* Na4LaCe3S8 (space group R-3m): r²SCAN shifted to the HSE06 gap refractive index at 589 nm (across c) 2.17, refractive index at 589 nm (along c) 2.04
* KIr(HF2)F4 (space group P1): r²SCAN shifted to the HSE06 gap refractive index at 589 nm (at 51° from c) 1.49, refractive index at 589 nm (at 22° from a) 1.60, refractive index at 589 nm (at 40° from c) 1.61
* CrCl2F (space group Immm): r²SCAN+U+rVV10 shifted to the HSE06 gap refractive index at 589 nm (along a) 2.12, refractive index at 589 nm (along b) 1.72, refractive index at 589 nm (along c) 2.01
* C8H7NS (space group P21): r²SCAN+rVV10 shifted to the HSE06 gap refractive index at 589 nm (along b) 1.67, refractive index at 589 nm (at 16° from c) 1.89, refractive index at 589 nm (at 23° from a) 1.99
* Li5FeSi2O8 (space group C2): r²SCAN+U shifted to the HSE06 gap refractive index at 589 nm (at 34° from c) 1.67, refractive index at 589 nm (at 34° from a) 1.69, refractive index at 589 nm (along b) 1.71
* Ba3CaRu2O9 (space group P-3m1): r²SCAN shifted to the HSE06 gap refractive index at 589 nm (across c) 2.61, refractive index at 589 nm (along c) 2.64
* Cs3Y2Br9 (space group R-3c): r²SCAN+rVV10 shifted to the HSE06 gap refractive index at 589 nm (across c) 1.85, refractive index at 589 nm (along c) 1.83
* CsAcS2 (space group R-3m): r²SCAN+rVV10 shifted to the HSE06 gap refractive index at 589 nm (across c) 2.17, refractive index at 589 nm (along c) 2.09
* Li3ScIn2O6 (space group C2/m): r²SCAN shifted to the HSE06 gap refractive index at 589 nm (perpendicular to the ab plane) 1.89, refractive index at 589 nm (along a) 1.96, refractive index at 589 nm (along b) 1.96
* Dy2OS2 (space group P21/c): r²SCAN shifted to the HSE06 gap refractive index at 589 nm (at 46° from a) 2.42, refractive index at 589 nm (at 36° from c) 2.50, refractive index at 589 nm (along b) 2.50
* Na2PtH2F8 (space group C2/m): r²SCAN shifted to the HSE06 gap refractive index at 589 nm (along b) 1.53, refractive index at 589 nm (at 40° from a) 1.53, refractive index at 589 nm (at 16° from c) 1.55
* NaPuCl4 (space group P4/mmm): r²SCAN+rVV10 shifted to the HSE06 gap refractive index at 589 nm (across c) 1.79, refractive index at 589 nm (along c) 1.76
* Zn2O(SO4) (space group C2/m): r²SCAN shifted to the HSE06 gap refractive index at 589 nm (at 11° from c) 1.67, refractive index at 589 nm (at 41° from a) 1.70, refractive index at 589 nm (along b) 1.70
* NaLiRuCl6 (space group P-31c): r²SCAN shifted to the HSE06 gap refractive index at 589 nm (across c) 1.91, refractive index at 589 nm (along c) 1.89
* Li3Pm2TbSe6 (space group C2/m): r²SCAN shifted to the HSE06 gap refractive index at 589 nm (perpendicular to the ab plane) 2.58, refractive index at 589 nm (along a) 2.73, refractive index at 589 nm (along b) 2.73
* Rb2SnCl2F2 (space group I4/mmm): r²SCAN+rVV10 shifted to the HSE06 gap refractive index at 589 nm (across c) 1.82, refractive index at 589 nm (along c) 1.92